DFT results

DFT (r2SCAN) predicts that trigonal Y2O2S has a vib. entropy (50 K) of 5.0 J/(mol K), a vib. entropy (100 K) of 24.5 J/(mol K), a vib. entropy (200 K) of 71.0 J/(mol K), a vib. entropy (298 K) of 109.5 J/(mol K), a vib. entropy (600 K) of 188.5 J/(mol K) and a vib. entropy (1000 K) of 250.5 J/(mol K).
PBEsol+DMFT predicts that TaNb2MoCo8 in P3m1 (under 5 GPa pressure) has a γ of 63.97 mJ/(mol K²).
Experimentally, TiB2 (P6/mmm) has a Sommerfeld coefficient of 1.08 mJ/(mol K²). PBEsol+DMFT gives AlB2-type TiB2 a γ of 1.068 mJ/(mol K²).
r²SCAN+DMFT at 600 K with a fixed double counting gives ScHf4NbSi4 in P4/m a magnetic-ion share of the DMFT DOS at the gap edge where that share is smaller (0 if gapless or if a wide band sets the gap) of 0.00 % and an electronic heat capacity coefficient by DMFT of 19.14 mJ/(mol K²).